Calculated properties

Within revPBE, Zr2La2O7 in Fd-3m is found to have a unit cell volume of 1302 Å³ and a number of atoms in the cell of 88.
TaHf2Se6 in C2/m was studied in rev-vdW-DF2, where its unit cell volume (18 atoms) equals 436.9 Å³.
Within revPBE, Sn2Ge2SeTe3 in Cm is found to have a unit cell volume of 501.6 Å³ and a number of atoms in the cell of 16.
cassiterite (SnO2) was studied in SevenNet-l3i5 (machine-learned potential), where its unit cell volume (Z = 2) equals 75.66 Å³.
Fe2La5 in C2/c was studied in r²SCAN, where its unit cell volume (Z = 4) equals 828.8 Å³ and its volume per atom equals 29.60 Å³.
TiRuAs in Ima2 was studied in r²SCAN, where its unit cell volume (36 atoms) equals 533.5 Å³ and its volume per atom equals 14.82 Å³.
AuCuRb10O4Te2 in I4/mmm was studied in r²SCAN, where its unit cell volume equals 1206 Å³, its number of atoms in the cell equals 36 and its volume per atom equals 33.50 Å³.
Within r²SCAN, GeSiO4 in P3121 is found to have a unit cell volume of 234.7 Å³ and a number of formula units Z of 3.
Within MACE-MPA-0 (machine-learned potential), NiCoFeMn in Pmm2 is found to have a unit cell volume (Z = 1) of 45.88 Å³.
Within PET-OMat-S+D3(BJ) (machine-learned potential), PtLaBr in P-3m1 is found to have a unit cell volume (6 atoms) of 173.5 Å³.
Within r²SCAN+rVV10, CaAg2LiBr6 in P-1 is found to have a unit cell volume (10 atoms) of 268.0 Å³ and a volume per atom of 26.80 Å³.
Within MACE-MPA-0 (machine-learned potential), ZnCaSrN2 in Cmcm is found to have a unit cell volume (Z = 4) of 358.3 Å³.
Within rev-vdW-DF2, LiCl in I4/mmm is found to have a unit cell volume of 161.0 Å³ and a number of formula units Z of 4.
Within LDA, IrRu7 in Fmm2 is found to have a unit cell volume (Z = 4) of 421.6 Å³ and a volume per atom of 13.18 Å³.
CaAuSi3 in I4mm was studied in r²SCAN, where its unit cell volume equals 184.8 Å³ and its number of atoms in the cell equals 10.
Within PET-OMat-S (machine-learned potential), fluorite-type PtAl2 in Fm-3m is found to have a unit cell volume of 211.5 Å³ and a number of atoms in the cell of 12.
NbTiN2 in P-6m2 was studied in AM05, where its unit cell volume (4 atoms) equals 40.30 Å³.
Within MACE-MPA-0 (machine-learned potential), wurtzite GaSb in P63mc is found to have a unit cell volume (4 atoms) of 118.9 Å³.
NbScO4 in P21/c was studied in PET-OMat-S (machine-learned potential), where its unit cell volume equals 135.5 Å³ and its number of atoms in the cell equals 12.
Within LDA, TiHf2SiO8 in I-4m2 is found to have a unit cell volume of 266.4 Å³ and a number of atoms in the cell of 24.
Fe4Co6NiPd5 in P-1 was studied in GGA-PBEsol, where its unit cell volume (16 atoms) equals 193.8 Å³.
Within r²SCAN, AuRhPt2Ba2B4 in C222 is found to have a unit cell volume of 359.4 Å³ and a number of formula units Z of 2.
Within HSE, Sn6Si3Ge in R3m is found to have a unit cell volume (hexagonal axes) of 867.3 Å³ and a number of formula units Z of 3.
Within GGA-PBEsol, BiCaNa in F-43m is found to have a unit cell volume (12 atoms) of 410.5 Å³ and a volume per atom of 34.21 Å³.
La2MgSiO6 in R-3 was studied in GAM, where its unit cell volume (hexagonal axes, 30 atoms) equals 344.7 Å³.
Within r²SCAN, CaIrGe2 in Immm is found to have a unit cell volume (32 atoms) of 619.5 Å³.
CaCu5-type LaCu5 in P6/mmm was studied in r²SCAN, where its unit cell volume equals 93.30 Å³ and its number of formula units Z equals 1.
Within r²SCAN+D3(BJ), Ga4SeS3 in Cm is found to have a unit cell volume of 356.4 Å³ and a number of atoms in the cell of 16.
Within HSE, Al6WO12 in R-3 is found to have a unit cell volume (hexagonal axes, Z = 6) of 1008 Å³.
Ti3FeO8 in Immm was studied in r²SCAN+U, where its unit cell volume (24 atoms) equals 249.1 Å³.
Within SevenNet-0 (machine-learned potential), Al4InN2As3 in R3m is found to have a unit cell volume (hexagonal axes, Z = 3) of 562.5 Å³.
Within PET-OMat-S (machine-learned potential), ordered In0.125Sc0.625Al0.25N in I-4m2 is found to have a unit cell volume of 439.7 Å³ and a number of atoms in the cell of 32.